First-principles data

crystal, space group, functional, "linear absorption coefficient (direct transitions, 589 nm) [per μm]", limiting efficiency of a 0.5-micrometre-thick solar cell based on the direct absorption spectrum [%]
thiospinel Co2MnS4, -, r2SCAN shifted to the HSE06 gap, 0.00, 12.1
cubic Cs4Ca3PuCl12, "Im-3m, #229", r2SCAN+rVV10 shifted to the HSE06 gap, 3.5, 26.1
cubic Ba2Si, "Fm-3m, #225", r2SCAN shifted to the HSE06 gap, 42, 9.3
cubic K2Po, "Fm-3m, #225", r2SCAN shifted to the HSE06 gap + spin-orbit coupling, 4.4, 24.5
Cs2GaTiBr6, Immm, r2SCAN+U+rVV10 shifted to the HSE06 gap, 0.00, 11.1
cubic Tl3SbSe3, "P213, #198", r2SCAN+rVV10 shifted to the HSE06 gap, 7.1, 24.8
MnV4S8, F-43m, r2SCAN shifted to the HSE06 gap, 36, 30.0